Calculated properties

- orthorhombic Cr2 Ge3 Mn1 Ti3 (Amm2): r2SCAN meta-GGA bulk elastic modulus 121 GPa
- Sc4GeTeSe2 (P2/m): r2SCAN meta-GGA bulk elastic modulus 78 GPa
- orthorhombic B4 Ta1 W2 (Immm): r2SCAN meta-GGA bulk elastic modulus 345 GPa
- rocksalt rubidium iodide: r²SCAN0 bulk elastic modulus 11 GPa [measured: bulk modulus = 10.49 GPa (NaCl structure, ultrasonic)]
- orthorhombic Ru3 Y3 Zn8 (Immm): r2SCAN meta-GGA bulk elastic modulus 102 GPa
- orthorhombic Co1 Cr1 Ir2 (Cmcm): r2SCAN meta-GGA bulk elastic modulus 234 GPa
- monoclinic K1 N18 Si6 Ta1 W6 (C2/m): r2SCAN meta-GGA bulk elastic modulus 137 GPa
- orthorhombic Bi2 In2 Sc5 (Cmce): r²SCAN+rVV10 bulk elastic modulus 70 GPa
- triclinic Mo6 Nb2 Ti1 (P-1): r2SCAN meta-GGA bulk elastic modulus 229 GPa
- monoclinic I6 Na1 U1 (C2): r²SCAN+U bulk elastic modulus 7 GPa
- tetragonal Ni6 Sn1 V1 (P4/mmm): r2SCAN meta-GGA bulk elastic modulus 208 GPa
- cubic Ir1 Ru1 V1 Zn1 (F-43m): r2SCAN meta-GGA bulk elastic modulus 265 GPa
- tetragonal In5 Rh1 Sc1 (P4/mmm): r2SCAN meta-GGA bulk elastic modulus 83 GPa
- orthorhombic Ga1 Sr4 Zn3 (Pmm2): DFT (PBEsol) bulk elastic modulus 28 GPa
- trigonal C1 Ge3 Sn4 (P3m1): GFN1-xTB (tight binding) bulk elastic modulus 70 GPa
- CaCo2SiB (I4mm): r2SCAN meta-GGA bulk elastic modulus 87 GPa
- orthorhombic Ca1 Ga1 Sn1 Sr1 (Amm2): r2SCAN meta-GGA bulk elastic modulus 38 GPa
- Sr3Ni4Ge4 (Immm): r2SCAN meta-GGA bulk elastic modulus 80 GPa
- monoclinic C4H12N4O6 (C2/c): r²SCAN+rVV10 bulk elastic modulus 18 GPa
- orthorhombic Mn3 O8 Te1 (Cmc21): r²SCAN+U bulk elastic modulus 122 GPa
- monoclinic Ho3 S6 Tm2 (C2/m): r2SCAN meta-GGA bulk elastic modulus 85 GPa
- tetragonal Ga1 Na1 Te2 (I-42d): r2SCAN meta-GGA bulk elastic modulus 24 GPa
- perovskite SrHfS3 (Pnma): r2SCAN meta-GGA bulk elastic modulus 79 GPa
- GeSb4Te6S (P-3m1): r²SCAN+rVV10 bulk elastic modulus 34 GPa
- rhombohedral S2 Y3 (R-3m): HSE06 hybrid DFT bulk elastic modulus 76 GPa
- triclinic Hg1 Mg1 Se2 Te2 Zn2 (P1): HSE06 hybrid DFT bulk elastic modulus 48 GPa
- rhombohedral Cs1 Mg4 P3 (R-3m): r²SCAN+rVV10 bulk elastic modulus 45 GPa
- triclinic Cs2 O2 Pb1 (P-1): r²SCAN+rVV10 bulk elastic modulus 22 GPa
- monoclinic Ag1 Al6 Ga5 (C2/m): r2SCAN meta-GGA bulk elastic modulus 77 GPa
- rhombohedral Cr3 O8 Zn3 (R-3m): r²SCAN+U bulk elastic modulus 192 GPa
- Sc5Pd4Cu (P4/mmm): r2SCAN meta-GGA bulk elastic modulus 116 GPa
- orthorhombic ordered Cd0.75Zn0.25O (Cmmm): r2SCAN meta-GGA bulk elastic modulus 141 GPa